- cubic Li3Cu [Pm-3m, No. 221]: PBEsol near-Fermi-level density of states (DOS, window half-width ≈ 0.2 eV) 0.367 states/eV per atom, Voigt–Reuss–Hill shear modulus 12.49 GPa, E_VRH 32.61 GPa, C11 35.51 GPa, C12 24.10 GPa, C44 20.96 GPa
- hexagonal ordered W0.25Mo0.75N [P-6m2, No. 187], substitutional P on the N site (next to 3 Mo and 3 W), on 1 of 16 sublattice sites: PBEsol near-Fermi-level density of states (DOS, window half-width ≈ 0.4 eV) 0.420 states/eV per atom
- tetragonal RuNiSi4 [P4/mmm, No. 123]: r2SCAN bulk modulus B 170 GPa
- orthorhombic pentalithium aluminate (Li5AlO4) [P2221, No. 17]: r2SCAN magnetic moment per atom 0.00 μB per atom
- CuAlTe2 [I-42d], temperature: 300: Boltzmann equation in PET-OMAD (on a structure that the potential relaxed and DFT didn't) average κ_L at room temperature (MLIP, BTE) 9.30 W m⁻¹ K⁻¹, MLIP-BTE lattice thermal conductivity κ_L in the best-conducting direction at room temperature 9.30 W m⁻¹ K⁻¹, LTC in the most thermally resistive direction at room temperature from the phonon Boltzmann equation with MLIP force constants 9.30 W m⁻¹ K⁻¹, MLIP-based Boltzmann-transport lattice thermal conductivity anisotropy (highest/lowest direction) at room temperature 1.00, orientation-averaged phonon thermal conductivity at room temperature excluding phonon-isotope scattering (BTE with MLIP force constants) 9.50 W m⁻¹ K⁻¹, phonon ⟨Γ/ω⟩ at room temperature (MLIP, BTE) 1.5 %; vs expt.: thermal conductivity 0.032 W/(cm K) (chalcopyrite)
- trigonal TiRu3Al2 [P-3m1, No. 164]: r2SCAN near-Fermi-level density of states (DOS, window half-width ≈ 0.2 eV) 0.555 states/eV per atom, direction-averaged Drude plasma frequency 4.634 eV, basal-plane Drude plasma energy ħω_p 4.827 eV, Drude plasma frequency for light polarized along c 4.221 eV, ⟨ρλ⟩ (orientational average) 10.94 10⁻¹⁶ Ω m², basal-plane ρλ 10.40 10⁻¹⁶ Ω m²
- ScTi3B4N2 [R-3m]: PBE average volume per atom 9.3 Å^3/atom
- tetragonal Co2O(PO4) [I41/amd, No. 141]: r2SCAN+U (remark: the magnetic order is undecided) highest magnetic moment on any atom 2.75 Bohr magnetons, magnetisation μ_0M 0.27 T, abs(P(E_F)) 100 %, min(E_non-FM) − E_FM -7 meV per magnetic atom